At the r2SCAN level, Cd2ScSbO6 [P21/c] shows a net magnetic moment of 0.00 μB per formula unit.

At the r2SCAN level, SrAg2GeS4 [I222] shows a net magnetic moment of 0.00 μB per formula unit.

According to r2SCAN+rVV10, CaNi2P2 [I4/mmm] has a net magnetic moment of 0.00 μB per formula unit.

At the r2SCAN level, CaAl2Se2S2 [Cccm] shows a net magnetic moment of 0.00 μB per formula unit.

At the r2SCAN+rVV10 level, yttrium niobate [P2/c] shows a net magnetic moment of 0.00 μB per formula unit.

According to HSE06, SrEuAu2P2 [Imm2] (remark: another spin order may be lower) has a net magnetic moment of 7.01 μB per formula unit.

According to r2SCAN, HoGaO3 [Pnma] (remark: 4f moments left out) has a net magnetic moment of 0.00 μB per formula unit.

According to LAK, MnPtSe4 [C2/m] (remark: other calculations of this phase find no net moment) has a net magnetic moment of 3.04 μB per formula unit.

According to r2SCAN+rVV10, Lu2In3P5 [P2/m] has a net magnetic moment of 0.00 μB per formula unit.

At the r2SCAN+rVV10 level, Co5Al2Te3 [P63mc] (remark: the magnetic order is undecided) shows a net magnetic moment of 3.77 μB per formula unit.

At the r2SCAN+rVV10 level, Ti4Re2Hg [P4/nmm] shows a net magnetic moment of 2.05 μB per formula unit.

At the r2SCAN level, NaBa2ReH6 [Fm-3m] shows a net magnetic moment of 0.00 μB per formula unit.